| Formula | Space group | Functional | Remark | Result |
|---|---|---|---|---|
| wolframite-type ScTaO4 | P2/c | r2SCAN with HSE06 band edges | - | p-type limit of EF − EV 2.07 eV; n-type doping limit below the CBM 0.71 eV |
| HgCdO2 | C2/m, No. 12 | r2SCAN with HSE06 band edges | The perfect crystal gains by a distortion that a defect or a carrier set off in the larger supercell, so it is probably unstable at 0 K, and these numbers are for the undistorted form | p-type limit of EF − EV -0.13 eV; n-type doping limit below the CBM -1.10 eV |
| Li7TaO6 | R3, No. 146 | r2SCAN with HSE06 band edges | - | p-type limit of EF − EV 2.24 eV; n-type doping limit below the CBM 1.37 eV |
| gamma-Y2Si2O7 | P21/c | r2SCAN with HSE06 band edges | - | p-type limit of EF − EV 1.34 eV; n-type doping limit below the CBM 0.98 eV |
| ZrGeTe4 | Cmc21, No. 36 | r2SCAN+rVV10 with HSE06 band edges | - | p-type limit of EF − EV -0.62 eV; n-type doping limit below the CBM -0.31 eV |
| ZnInGaO4 | R3m, No. 160 | r2SCAN with HSE06 band edges | - | p-type limit of EF − EV 2.03 eV; n-type doping limit below the CBM -0.40 eV |
| Sr2GaSiP | P21/m | r2SCAN+rVV10 with HSE06 band edges | - | p-type limit of EF − EV 0.19 eV; n-type doping limit below the CBM -0.45 eV |
| Sr(SCN)2 | C2/c, No. 15 | r2SCAN with HSE06 band edges | - | p-type limit of EF − EV 1.23 eV; n-type doping limit below the CBM 1.83 eV |
| CdSnAsP | I212121, No. 24 | r2SCAN+rVV10 with HSE06 band edges | - | p-type limit of EF − EV 0.03 eV; n-type doping limit below the CBM -0.52 eV |
| Al4SnO7 | Pmn21, No. 31 | r2SCAN with HSE06 band edges | - | p-type limit of EF − EV 1.12 eV |